First-principles data

LDA gives cubic Fe (space group Fm-3m) (remark: doubtful) a unit cell volume (4 atoms) of 38.50 Å³ and a volume per atom of 9.625 Å³. PBEsol gives rhombohedral ScPdCuNi3 (space group R3m) a unit cell volume (hexagonal axes) of 226.9 Å³ and a number of formula units Z of 3.